## Fe5Co2 (C2/m), +1.5% uniaxial strain along [010]
PBEsol results
longest center-to-vertex distance in the Fe coordination polyhedron: 2.440 Å
average strain perpendicular to the loading direction: -0.511 %